Simulation summary

When double perovskite Ba2CoWO6 is calculated with PBEsol+U, the strongest IR peak position is 299 cm^-1, the maximum IR mode intensity is 4232 km/mol, the IR intensity summed over all modes is 10695 km/mol and the highest polar LO phonon frequency is 699 cm^-1.

When KVO2(SO4) (space group P212121) is calculated with r2SCAN, the strongest IR peak position is 578 cm^-1, the maximum IR mode intensity is 1527 km/mol, the IR intensity summed over all modes is 7848 km/mol and the highest polar LO phonon frequency is 1296 cm^-1.

When Te2O3F2 (space group P-1) is calculated with r2SCAN+rVV10 and r2SCAN, the strongest IR peak position is 365 cm^-1, the maximum IR mode intensity is 888 km/mol, the IR intensity summed over all modes is 4923 km/mol and the highest polar LO phonon frequency is 797 cm^-1.

When tetragonal indium oxide InO (space group I4/mmm, #139) is calculated with r2SCAN, the strongest IR peak position is 362 cm^-1, the maximum IR mode intensity is 923 km/mol, the IR intensity summed over all modes is 1384 km/mol and the highest polar LO phonon frequency is 523 cm^-1.

We ran r2SCAN on monoclinic yttrium molybdenum nitride YMoN3 (space group P21/m, #11) and found that its strongest IR peak position is 308 cm^-1, its maximum IR mode intensity is 1967 km/mol, its IR intensity summed over all modes is 10136 km/mol and its highest polar LO phonon frequency is 998 cm^-1.

When SrCaZn2F8 (space group I-4) is calculated with r2SCAN, the strongest IR peak position is 421 cm^-1, the maximum IR mode intensity is 801 km/mol, the IR intensity summed over all modes is 2681 km/mol and the highest polar LO phonon frequency is 512 cm^-1.

We ran r2SCAN on half-Heusler HfRhSb and found that its strongest IR peak position is 202 cm^-1, its maximum IR mode intensity is 768 km/mol, its IR intensity summed over all modes is 848 km/mol and its highest polar LO phonon frequency is 236 cm^-1.

We ran r2SCAN+U and HSE06 on Ni3Mo2O8(TeO3) (space group C2/m) and found that its strongest IR peak position is 598 cm^-1, its maximum IR mode intensity is 2492 km/mol, its IR intensity summed over all modes is 12366 km/mol and its highest polar LO phonon frequency is 984 cm^-1.

We ran r2SCAN on ZnCo2S4 (space group Fd-3m) and found that its strongest IR peak position is 391 cm^-1, its maximum IR mode intensity is 123 km/mol, its IR intensity summed over all modes is 302 km/mol and its highest polar LO phonon frequency is 393 cm^-1.

When monoclinic BiAs3Se6 (space group P21/m, #11) is calculated with r2SCAN+rVV10 and r2SCAN, the strongest IR peak position is 92 cm^-1, the maximum IR mode intensity is 1114 km/mol, the IR intensity summed over all modes is 5197 km/mol and the highest polar LO phonon frequency is 259 cm^-1.

When monoclinic potassium gallium chromium oxide KGaCr2O8 (space group C2/m, #12) is calculated with r2SCAN, the strongest IR peak position is 860 cm^-1, the maximum IR mode intensity is 2572 km/mol, the IR intensity summed over all modes is 7784 km/mol and the highest polar LO phonon frequency is 1048 cm^-1.

When orthorhombic barium copper indium sulfide BaCu3InS4 (space group Ama2, #40) is calculated with r2SCAN, the strongest IR peak position is 209 cm^-1, the maximum IR mode intensity is 419 km/mol, the IR intensity summed over all modes is 2015 km/mol and the highest polar LO phonon frequency is 344 cm^-1.

We ran r2SCAN+rVV10 and r2SCAN on tetragonal Ba2ZnTe2F2 (space group P-4m2, #115) and found that its strongest IR peak position is 207 cm^-1, its maximum IR mode intensity is 601 km/mol, its IR intensity summed over all modes is 1813 km/mol and its highest polar LO phonon frequency is 331 cm^-1.

When rhombohedral RbSn2(PO4)3 (space group R-3, #148) is calculated with r2SCAN, the strongest IR peak position is 1051 cm^-1, the maximum IR mode intensity is 5854 km/mol, the IR intensity summed over all modes is 14024 km/mol and the highest polar LO phonon frequency is 1223 cm^-1.

We ran r2SCAN on orthorhombic Sr4N2S (space group Cmcm, #63) and found that its strongest IR peak position is 188 cm^-1, its maximum IR mode intensity is 1759 km/mol, its IR intensity summed over all modes is 5550 km/mol and its highest polar LO phonon frequency is 458 cm^-1.

We ran r2SCAN+rVV10 and r2SCAN on monoclinic Ge2SeS3 (space group Cm, #8) and found that its strongest IR peak position is 324 cm^-1, its maximum IR mode intensity is 962 km/mol, its IR intensity summed over all modes is 1410 km/mol and its highest polar LO phonon frequency is 441 cm^-1.

When rhombohedral manganese bromide MnBr2 (space group R-3m, #166) is calculated with r2SCAN+U+rVV10 and HSE06, the strongest IR peak position is 143 cm^-1, the maximum IR mode intensity is 322 km/mol, the IR intensity summed over all modes is 376 km/mol and the highest polar LO phonon frequency is 238 cm^-1.

When CaB2C6 (space group Fmm2) is calculated with r2SCAN, the strongest IR peak position is 1400 cm^-1, the maximum IR mode intensity is 3401 km/mol, the IR intensity summed over all modes is 9245 km/mol and the highest polar LO phonon frequency is 1461 cm^-1.

When LiFe(SeO3)2 (space group I-42d) is calculated with r2SCAN+U and HSE06, the strongest IR peak position is 710 cm^-1, the maximum IR mode intensity is 1678 km/mol, the IR intensity summed over all modes is 7518 km/mol and the highest polar LO phonon frequency is 851 cm^-1.

We ran r2SCAN+rVV10 and r2SCAN on tetragonal bismuth indium telluride BiIn2Te4 (space group P4/nnc, #126) and found that its strongest IR peak position is 85 cm^-1, its maximum IR mode intensity is 619 km/mol, its IR intensity summed over all modes is 1358 km/mol and its highest polar LO phonon frequency is 197 cm^-1.

We ran r2SCAN on rhombohedral MgZn3(CO3)4 (space group R-3, #148) and found that its strongest IR peak position is 1411 cm^-1, its maximum IR mode intensity is 7448 km/mol, its IR intensity summed over all modes is 15375 km/mol and its highest polar LO phonon frequency is 1584 cm^-1.

When orthorhombic rubidium praseodymium chloride Rb2PrCl5 (space group Pnma, #62) is calculated with r2SCAN+rVV10 and r2SCAN, the strongest IR peak position is 212 cm^-1, the maximum IR mode intensity is 189 km/mol, the IR intensity summed over all modes is 1056 km/mol and the highest polar LO phonon frequency is 257 cm^-1.

We ran r2SCAN on monoclinic samarium erbium sulfide SmEr3S6 (space group P21/m, #11) and found that its strongest IR peak position is 187 cm^-1, its maximum IR mode intensity is 826 km/mol, its IR intensity summed over all modes is 4824 km/mol and its highest polar LO phonon frequency is 357 cm^-1.

We ran r2SCAN on InSiO3 (space group P-31m) and found that its strongest IR peak position is 607 cm^-1, its maximum IR mode intensity is 2731 km/mol, its IR intensity summed over all modes is 4401 km/mol and its highest polar LO phonon frequency is 921 cm^-1.

We ran r2SCAN on cubic Na6O(SO4)2 (space group Fm-3m, #225) and found that its strongest IR peak position is 1132 cm^-1, its maximum IR mode intensity is 3818 km/mol, its IR intensity summed over all modes is 6011 km/mol and its highest polar LO phonon frequency is 1191 cm^-1.

When MgInGaSe4 (space group I-4) is calculated with r2SCAN+rVV10 and r2SCAN, the strongest IR peak position is 274 cm^-1, the maximum IR mode intensity is 457 km/mol, the IR intensity summed over all modes is 1519 km/mol and the highest polar LO phonon frequency is 311 cm^-1.

We ran r2SCAN+U and HSE06 on Ba2Mn(BO3)2 (space group R-3m) and found that its strongest IR peak position is 1216 cm^-1, its maximum IR mode intensity is 5385 km/mol, its IR intensity summed over all modes is 8416 km/mol and its highest polar LO phonon frequency is 1331 cm^-1.

We ran r2SCAN on AgIO4 (space group I41/a) and found that its strongest IR peak position is 779 cm^-1, its maximum IR mode intensity is 722 km/mol, its IR intensity summed over all modes is 1728 km/mol and its highest polar LO phonon frequency is 807 cm^-1.

We ran r2SCAN+U and HSE06 on orthorhombic cesium iron oxide Cs2FeO4 (space group Pnma, #62) and found that its strongest IR peak position is 844 cm^-1, its maximum IR mode intensity is 611 km/mol, its IR intensity summed over all modes is 2147 km/mol and its highest polar LO phonon frequency is 892 cm^-1.

We ran r2SCAN on tetragonal strontium calcium chromium oxide SrCaCr2O8 (space group I-4m2, #119) and found that its strongest IR peak position is 901 cm^-1, its maximum IR mode intensity is 3383 km/mol, its IR intensity summed over all modes is 7031 km/mol and its highest polar LO phonon frequency is 1022 cm^-1.

When rhombohedral SrLaAsTe (space group R3m, #160) is calculated with r2SCAN+rVV10 and r2SCAN, the strongest IR peak position is 141 cm^-1, the maximum IR mode intensity is 750 km/mol, the IR intensity summed over all modes is 1200 km/mol and the highest polar LO phonon frequency is 197 cm^-1.

We ran r2SCAN+rVV10 and r2SCAN on monoclinic Ba2SiTe4 (space group P21/m, #11) and found that its strongest IR peak position is 355 cm^-1, its maximum IR mode intensity is 351 km/mol, its IR intensity summed over all modes is 1220 km/mol and its highest polar LO phonon frequency is 370 cm^-1.